DFT results

1. Ta2V3Ge(20-21) slab (P63/mmc): r2SCAN specific surface energy 2.59 J m⁻²